Calculated properties

B3As2P [Cmc21] | the study of doping limits (r2SCAN, against HSE06's band edges) | Fermi-level limit for hole doping, measured upward from the top of the valence band: -1.22 eV | n-type dopability limit below the conduction-band minimum (CBM): -0.06 eV
YSbI6 [R3] | the study of doping limits (r2SCAN+rVV10, against HSE06's band edges) | Fermi-level limit for hole doping, measured upward from the top of the valence band: 0.12 eV | n-type dopability limit below the conduction-band minimum (CBM): 1.23 eV